r2SCAN+SOC run on ScCuSb2S5 [Cmc21, #36] (remark: The undoped crystal's own electrons and holes change the coefficient by 10 μV/K or more up to 10¹⁸ per cm³ at 900 K, and the second set's often at heavier doping and lower temperature too. Those values hang on the gap, and on giving electrons and holes the same relaxation time. r2SCAN usually makes a gap too narrow. HSE06 gives these bands a gap of 1.53 eV) finished: intrinsic carrier concentration at 600 K = 6.1e+15 cm^-3, intrinsic carrier concentration at 900 K = 3e+17 cm^-3
r2SCAN+SOC run on Ag2CaO4 [I41/a, #88] (remark: The undoped crystal's own electrons and holes change the coefficient by 10 μV/K or more up to 10¹⁸ per cm³ at 900 K, and the second set's often at heavier doping and lower temperature too. Those values hang on the gap, and on giving electrons and holes the same relaxation time. r2SCAN usually makes a gap too narrow. HSE06 gives these bands a gap of 2.48 eV) finished: intrinsic carrier concentration at 900 K = 3.1e+17 cm^-3
HSE06+SOC run on Ba2SnTe2S2 [P21/m] finished: intrinsic carrier concentration at 600 K = 1.1e+14 cm^-3, intrinsic carrier concentration at 900 K = 1.5e+16 cm^-3
r2SCAN+SOC run on InCuSeS [I212121, #24] (remark: The undoped crystal's own electrons and holes change the coefficient by 10 μV/K or more up to 10¹⁸ per cm³ at 300 K, up to 10¹⁹ at 600 K and up to 10²⁰ at 900 K, and the second set's often at heavier doping and lower temperature too. Those values, of which some even have their sign reversed, hang on the gap, and on giving electrons and holes the same relaxation time. r2SCAN usually makes a gap too narrow. HSE06 gives these bands a gap of 0.97 eV) finished: intrinsic carrier concentration at 300 K = 7.8e+16 cm^-3, intrinsic carrier concentration at 600 K = 1.8e+18 cm^-3, intrinsic carrier concentration at 900 K = 7.5e+18 cm^-3
r2SCAN+SOC run on Cu2BaGeS4 [P3121, #152] finished: intrinsic carrier concentration at 900 K = 1.8e+16 cm^-3
HSE06+SOC run on AgBa2Si3 [Fddd, #70] finished: intrinsic carrier concentration at 300 K = 1.7e+18 cm^-3, intrinsic carrier concentration at 600 K = 2.7e+19 cm^-3, intrinsic carrier concentration at 900 K = 9.6e+19 cm^-3
r2SCAN+SOC run on AgK2P [Cmcm, #63] (remark: The undoped crystal's own electrons and holes change the coefficient by 10 μV/K or more up to 10¹⁸ per cm³ at 900 K, and the second set's often at heavier doping and lower temperature too. Those values hang on the gap, and on giving electrons and holes the same relaxation time. r2SCAN usually makes a gap too narrow. HSE06 gives these bands a gap of 1.83 eV) finished: intrinsic carrier concentration at 900 K = 2.2e+16 cm^-3